First-principles data

diamond-cubic germanium (Ge) (Fd3̄m) was studied in DFT (PBEsol), where its directionally averaged linear coefficient of thermal expansion (CTE) at 300 K equals 6.279 10⁻⁶/K, its average Grüneisen parameter at 300 K equals 0.756, its molar heat capacity at constant pressure and 300 K equals 23.24 J/(mol K) and its S(298.15 K) equals 32.39 J/(mol K). As measured, it has a linear thermal expansion coefficient of 5.7 10⁻⁶/K (cubic), a Grüneisen parameter of 0.77 (298 K, heat capacity taken from Debye model, expansion and bulk modulus), a heat capacity of 22.5 J/(mol K) (diamond, 273 to 373 K) and a standard entropy of 31.09 J/(mol K) (cubic, 298.15 K).
Within a learned potential, harmonic, on a structure that the potential relaxed and DFT didn't, ZrTa4H5 (Cccm) (element: H) is found to have a MLIP ratio of the top to the bottom of the first phonon gap (1 if gapless) of 3.98, a ZPE (MLIP) of 139.4 meV atom⁻¹, a harmonic lattice entropy at 298 K from ML force field phonons of 183 J/(mol K), a H phonon band center (MLIP) of 1352 cm-1 and a √⟨u²⟩ per Cartesian direction for H at T = 298 K (machine-learned force field) of 0.124 Å.
Within harmonic phonons (r²SCAN+U, with PBE+U's Born charges), CaMnO₂ (R3̄m) is found to have a largest imaginary phonon frequency (r2SCAN+U, reported as negative, 0 if none) of 0 cm-1, a highest lattice vibrational frequency from r2SCAN with a Hubbard U correction of 557 cm-1, an average phonon frequency (r2SCAN+U) of 283 cm-1, a r2SCAN+U top-to-bottom frequency ratio of the first phonon gap (1 if gapless) of 1, a phonon zero-point energy EZP from r2SCAN with a Hubbard U correction of 52.6 meV atom⁻¹ and a lattice vibrational entropy at 298 K from r²SCAN+U harmonic phonons of 86.4 J/(mol K).
Na4Zn3Ni9O16 (P-1) was studied in r²SCAN, harmonic, where its upper-to-lower edge frequency ratio of the lowest phonon band gap (r2SCAN, 1 if no gap) equals 1, its zero-point energy (r2SCAN) equals 61.4 meV atom⁻¹ and its vibrational entropy S_vib at 298 K (r2SCAN) equals 602 J/(mol K).
Within a learned potential, harmonic, on a structure that the potential relaxed and DFT didn't, B₃Li₆Sb (C2/m) is found to have a MLIP ratio of the top to the bottom of the first phonon gap (1 if gapless) of 1.01, a ZPE (MLIP) of 67.5 meV atom⁻¹ and a harmonic lattice entropy at 298 K from ML force field phonons of 207 J/(mol K).
FeLi₃MoO₅ (P1̄) was studied in r²SCAN, harmonic, where its upper-to-lower edge frequency ratio of the lowest phonon band gap (r2SCAN, 1 if no gap) equals 1.02, its zero-point energy (r2SCAN) equals 66.3 meV atom⁻¹ and its vibrational entropy S_vib at 298 K (r2SCAN) equals 170 J/(mol K).
L12 Pd3Sn (Pm-3m) was studied in DFT (PBEsol) (remark: doubtful: differences from other cells or methods may come from unequal k-meshes, smearings or other settings), where its directionally averaged linear coefficient of thermal expansion (CTE) at 300 K equals 12.05 10⁻⁶/K, its average Grüneisen parameter at 300 K equals 2.558, its molar heat capacity at constant pressure and 300 K equals 98.80 J/(mol K) and its S(298.15 K) equals 151.36 J/(mol K). Experiment gives it a linear thermal expansion coefficient of 12.8 10⁻⁶/K (293 K).
Within DFT (PBEsol), hcp Sc (P63/mmc) is found to have a lowest zone-center optical phonon frequency (negative if imaginary) of 134.8 cm-1, a directionally averaged linear coefficient of thermal expansion (CTE) at 300 K of 8.857 10⁻⁶/K, an average Grüneisen parameter at 300 K of 0.874, a molar heat capacity at constant pressure and 300 K of 25.10 J/(mol K) and a S(298.15 K) of 34.01 J/(mol K). When it is measured, the linear thermal expansion coefficient is 10.2 10⁻⁶/K (α, close-packed hexagonal, polycrystal, 297 K), the Grüneisen parameter is 1.16 (hcp (α), 298 K), the heat capacity is 6.09 cal/(mol K) (close-packed hexagonal) and the standard entropy is 34.78 J/(mol K) (298 K).
Within PBEsol, harmonic, Sr3CaSnO6 (R-3c) is found to have a PBEsol first phonon gap edge ratio (upper/lower, 1 if gapless) of 1, a PBEsol zero-point energy of 50.7 meV atom⁻¹, a harmonic lattice entropy at 298 K from PBEsol phonons of 266 J/(mol K) and a constant-volume heat capacity at 298 K (PBEsol, harmonic approximation) of 232 J/(mol K).
WC-type vanadium(III) nitride (VN) was studied in PBEsol, harmonic, where its PBEsol first phonon gap edge ratio (upper/lower, 1 if gapless) equals 1, its PBEsol zero-point energy equals 89.9 meV atom⁻¹ and its harmonic lattice entropy at 298 K from PBEsol phonons equals 20.6 J/(mol K). Experiment gives VN (Fm-3m) a standard entropy of 8.9 cal/(mol K) (298 K, nonstoichiometric compound).
Within a learned potential, harmonic, on a structure that the potential relaxed and DFT didn't, HLaSn (Cmcm) (element: Sn) is found to have a MLIP ratio of the top to the bottom of the first phonon gap (1 if gapless) of 1.08, a ZPE (MLIP) of 62.5 meV atom⁻¹, a harmonic lattice entropy at 298 K from ML force field phonons of 86.1 J/(mol K), a Sn phonon band center (MLIP) of 120 cm-1 and a √⟨u²⟩ per Cartesian direction for Sn at T = 298 K (machine-learned force field) of 0.085 Å.
Sr2NCl (R-3m) was studied in PET-OMAD-S (machine-learned potential), where its S(298.15 K) equals 131.48 J/(mol K).